Formula	Symmetry	Case	Functional	Remark	Result
InAs(001) covered by TaPd<sub>3</sub>	-	-	r2SCAN with HSE06 band edges	this method failed its lab check	electron barrier height -0.29 eV; hole barrier height 0.54 eV
Pbcn Mo2C(010) on R3m NiS(02-21)	-	-	r2SCAN+rVV10	-	work of separation (WoS) 3.25 J/m²; shortest distance across the interface 1.90 Å; ΔΦ (film relative to the substrate) -0.98 eV
Hf<sub>5</sub>GaSn<sub>3</sub>	No. 193	-	DFT (r2SCAN)	-	elastic stiffness C11 234 GPa; elastic stiffness C12 82.6 GPa; elastic stiffness C13 60.4 GPa; elastic stiffness C33 244 GPa; elastic stiffness C44 73.3 GPa
Ti<sub>3</sub>Mn<sub>2</sub>Rh	No. 123	-	DFT (r2SCAN)	-	calculated band gap E<sub>g</sub> 0.00 eV
Ni<sub>4</sub>Sn<sub>3</sub>Sb	No. 8	-	SevenNet-0 (machine-learned potential)	-	modulus of rigidity (Hill average) 30.00 GPa; Hill-averaged Young's modulus 82.68 GPa; Poisson's ratio (Voigt–Reuss–Hill average) 0.378; polycrystalline longitudinal sound velocity 4.240 km s⁻¹; isotropic aggregate V<sub>S</sub> 1.877 km s⁻¹; elastic Debye temperature θ<sub>D</sub> 243.5 K
Cd<sub>2</sub>Si<sub>2</sub>AsP<sub>3</sub>	No. 5	p-type carriers	HSE06 + SOC	-	Seebeck coefficient α for a doping density of 1e+18/cm³ at 600 K 593 μV K⁻¹; Seebeck coefficient α for a doping density of 1e+19/cm³ at 600 K 401 μV K⁻¹; Seebeck coefficient α for a doping density of 1e+20/cm³ at 600 K 242 μV K⁻¹; Seebeck coefficient α for a doping density of 1e+21/cm³ at 600 K 124 μV K⁻¹
SbAs3	Pmm2	-	DFT (r2SCAN)	-	DOS(E<sub>F</sub>) (with SOC) 0.08 per eV per atom
Hg4SnTe4Se	Cm	-	TASK	-	calculated band gap E<sub>g</sub> 0.79 eV
orthorhombic SrGd<sub>2</sub>O<sub>4</sub>(001)/orthorhombic ScAlN<sub>2</sub>(110) [wurtzite (10-10)] interface, lattice match 2	-	-	r2SCAN+rVV10	-	work of separation (WoS) 1.75 J/m²; shortest distance across the interface 1.81 Å; interface dipole (ID) 0.475 eV
HfSi<sub>5</sub>C<sub>6</sub>	No. 146	(0001) in-plane biaxial strain of -3%	evGW@r2SCAN	-	calculated band gap E<sub>g</sub> 2.41 eV
tetragonal Zr<sub>3</sub>GeO<sub>8</sub>(001)/rhombohedral BaTiF<sub>6</sub>(10-10) interface	-	-	r2SCAN+rVV10	-	work of separation (WoS) 1.18 J/m²; shortest distance across the interface 1.93 Å; interface dipole (ID) 0.25 eV
ErMn2Si2	I4/mmm	(100) surface, 3.8 Å film	PBEsol+DMFT	-	largest long-lived d-shell local moment in the paramagnetic state 2.823 μ_B; highest instantaneous on-site magnetic moment of the d electrons 3.144 μ_B
TaNbP	No. 62	-	DFT (r2SCAN)	-	n(Ta 5d) per atom summed over filled states 4.2; mean energy of the filled tantalum 5d states measured from the Fermi level -3.22 eV; n(Nb 4d) per atom summed over filled states 4.4; mean energy of the filled niobium 4d states measured from the Fermi level -2.96 eV; n(P 3p) per atom summed over filled states 3.5; mean energy of the filled phosphorus 3p states measured from the Fermi level -5.47 eV
Pd<sub>6</sub>Sb<sub>2</sub>As	No. 189	-	DFT (r2SCAN)	-	plasma frequency 4.93 eV; r.m.s. Fermi speed 4.83 ×10⁵ m/s; ρ<sub>0λ</sub> product 12.0 ×10⁻¹⁶ Ω m²; ω<sub>p</sub>,min 4.39 eV; max. plasma freq. 5.18 eV; ρλ product along the best axis 11.2 ×10⁻¹⁶ Ω m²
PtAuZn<sub>4</sub>	No. 12	-	DFT (r2SCAN)	-	Im ε<sub>inter</sub> at ħω = 0.5 eV 48; Im ε<sub>inter</sub> at ħω = 0.75 eV 34; Im ε<sub>inter</sub> at ħω = 1 eV 30; Im ε<sub>inter</sub> at ħω = 1.25 eV 26; Im ε<sub>inter</sub> at ħω = 1.5 eV 19; Im ε<sub>inter</sub> at ħω = 2 eV 14
Ca<sub>3</sub>TiO<sub>5</sub>	No. 140	(1 0 0) slab	r2SCAN+rVV10	a learned potential puts a cut that couldn't be used 0.10 J/m² lower; the crystal distorts in a learned potential	surface electron affinity (semilocal DFT) -0.82 eV; VBM depth below vacuum (semi-local functional) 2.51 eV